Computed values

Compound, Symmetry, System, Theory, Remark, Result
monoclinic sodium aluminium diphosphate (NaAlP2O7), "P2_1/c, monoclinic", conduction electrons, r²SCAN + SOC, -, Seebeck coefficient at 300 K (doping 1e+18 per cm³) -405 μV/K; Seebeck coefficient at 300 K (doping 1e+19 per cm³) -214 μV/K; Seebeck coefficient at 300 K (doping 1e+20 per cm³) -69 μV/K
brucite (MDH), -, hole transport, r²SCAN + SOC, -, Seebeck coefficient at 300 K (doping 1e+18 per cm³) 754 μV/K; Seebeck coefficient at 300 K (doping 1e+19 per cm³) 556 μV/K; Seebeck coefficient at 300 K (doping 1e+20 per cm³) 359 μV/K; Seebeck coefficient at 300 K (doping 1e+21 per cm³) 171 μV/K
tetragonal YScN2, "P4/mmm, tetragonal", hole transport, HSE06 + SOC, -, Seebeck coefficient at 300 K (doping 1e+18 per cm³) 478 μV/K; Seebeck coefficient at 300 K (doping 1e+19 per cm³) 286 μV/K; Seebeck coefficient at 300 K (doping 1e+20 per cm³) 131 μV/K; Seebeck coefficient at 300 K (doping 1e+21 per cm³) 39 μV/K
Ba2Cd2As3, C2/m, electrons, HSE06 + SOC, -, Seebeck coefficient at 300 K (doping 1e+18 per cm³) -423 μV/K; Seebeck coefficient at 300 K (doping 1e+19 per cm³) -236 μV/K; Seebeck coefficient at 300 K (doping 1e+20 per cm³) -80 μV/K; Seebeck coefficient at 300 K (doping 1e+21 per cm³) -8 μV/K
triclinic PtS4F, "P-1, triclinic", conduction electrons, HSE06 + SOC, -, Seebeck coefficient at 300 K (doping 1e+18 per cm³) -584 μV/K; Seebeck coefficient at 300 K (doping 1e+19 per cm³) -388 μV/K; Seebeck coefficient at 300 K (doping 1e+20 per cm³) -209 μV/K; Seebeck coefficient at 300 K (doping 1e+21 per cm³) -93 μV/K
cubic LaGaF6, "Fm-3m, cubic", hole transport, r²SCAN + SOC, "The holes are so heavy that they may hop rather than move in bands, which the calculation assumes", Seebeck coefficient at 300 K (doping 1e+18 per cm³) 849 μV/K; Seebeck coefficient at 300 K (doping 1e+19 per cm³) 651 μV/K; Seebeck coefficient at 300 K (doping 1e+20 per cm³) 452 μV/K; Seebeck coefficient at 300 K (doping 1e+21 per cm³) 254 μV/K
NaSmS2, R-3m, holes, HSE, -, Seebeck coefficient at 300 K (doping 1e+18 per cm³) 657 μV/K; Seebeck coefficient at 300 K (doping 1e+19 per cm³) 459 μV/K; Seebeck coefficient at 300 K (doping 1e+20 per cm³) 264 μV/K; Seebeck coefficient at 300 K (doping 1e+21 per cm³) 93 μV/K
monoclinic CaZnTi2O6, "C2/c, monoclinic", hole transport, HSE06 + SOC, -, Seebeck coefficient at 300 K (doping 1e+18 per cm³) 659 μV/K; Seebeck coefficient at 300 K (doping 1e+19 per cm³) 461 μV/K; Seebeck coefficient at 300 K (doping 1e+20 per cm³) 267 μV/K; Seebeck coefficient at 300 K (doping 1e+21 per cm³) 104 μV/K
B1 caesium bromide, -, hole transport, HSE06 + SOC, -, Seebeck coefficient at 300 K (doping 1e+18 per cm³) 755 μV/K; Seebeck coefficient at 300 K (doping 1e+19 per cm³) 556 μV/K; Seebeck coefficient at 300 K (doping 1e+20 per cm³) 358 μV/K; Seebeck coefficient at 300 K (doping 1e+21 per cm³) 165 μV/K
rhombohedral Sr6CdSn(BO3)6, "R-3, rhombohedral", hole transport, r²SCAN + SOC, "The holes are so heavy that they may hop rather than move in bands, which the calculation assumes", Seebeck coefficient at 300 K (doping 1e+18 per cm³) 780 μV/K; Seebeck coefficient at 300 K (doping 1e+19 per cm³) 582 μV/K; Seebeck coefficient at 300 K (doping 1e+20 per cm³) 384 μV/K; Seebeck coefficient at 300 K (doping 1e+21 per cm³) 186 μV/K
cubic Zn4P6N12Te, "I-43m, cubic", conduction electrons, HSE06 + SOC, -, Seebeck coefficient at 300 K (doping 1e+18 per cm³) -576 μV/K; Seebeck coefficient at 300 K (doping 1e+19 per cm³) -379 μV/K; Seebeck coefficient at 300 K (doping 1e+20 per cm³) -194 μV/K; Seebeck coefficient at 300 K (doping 1e+21 per cm³) -57 μV/K
monoclinic Cs2SnSe3, "C2/m, monoclinic", hole transport, r²SCAN + SOC, -, Seebeck coefficient at 300 K (doping 1e+18 per cm³) 684 μV/K; Seebeck coefficient at 300 K (doping 1e+19 per cm³) 486 μV/K; Seebeck coefficient at 300 K (doping 1e+20 per cm³) 289 μV/K; Seebeck coefficient at 300 K (doping 1e+21 per cm³) 100 μV/K